{"formula": "barytocalcite Ba0.5Ca0.5CO3", "xc": "r2SCAN", "lattice vibrational entropy at 50 K [J/(mol K)]": 9.5, "lattice vibrational entropy at 100 K [J/(mol K)]": 31.5, "lattice vibrational entropy at 200 K [J/(mol K)]": 71.0, "lattice vibrational entropy at 298 K [J/(mol K)]": 101.0, "lattice vibrational entropy at 600 K [J/(mol K)]": 165.5, "lattice vibrational entropy at 1000 K [J/(mol K)]": 222.0}
{"formula": "Rb3Mo2Br9", "sg": "P63/mmc", "xc": "r2SCAN+U+rVV10", "lattice vibrational entropy at 50 K [J/(mol K)]": 154, "lattice vibrational entropy at 100 K [J/(mol K)]": 323, "lattice vibrational entropy at 200 K [J/(mol K)]": 536, "lattice vibrational entropy at 298 K [J/(mol K)]": 671, "lattice vibrational entropy at 600 K [J/(mol K)]": 910, "lattice vibrational entropy at 1000 K [J/(mol K)]": 1088}
{"formula": "CsLi2Cl3", "sg": "Pbcn", "xc": "r2SCAN+rVV10", "lattice vibrational entropy at 50 K [J/(mol K)]": 39.0, "lattice vibrational entropy at 100 K [J/(mol K)]": 89.4, "lattice vibrational entropy at 200 K [J/(mol K)]": 163.2, "lattice vibrational entropy at 298 K [J/(mol K)]": 214.8, "lattice vibrational entropy at 600 K [J/(mol K)]": 314.4, "lattice vibrational entropy at 1000 K [J/(mol K)]": 389.4}
{"formula": "NaAlGe", "sg": "P4/nmm", "xc": "r2SCAN", "lattice vibrational entropy at 50 K [J/(mol K)]": 8.1, "lattice vibrational entropy at 100 K [J/(mol K)]": 30.0, "lattice vibrational entropy at 200 K [J/(mol K)]": 68.7, "lattice vibrational entropy at 298 K [J/(mol K)]": 95.7, "lattice vibrational entropy at 600 K [J/(mol K)]": 145.8, "lattice vibrational entropy at 1000 K [J/(mol K)]": 183.6}